Simulation summary

[PET-OMat-S (machine-learned potential)] monoclinic Co8GeSi7 in Pm: cell volume = 190.6 Å³, number of formula units Z = 1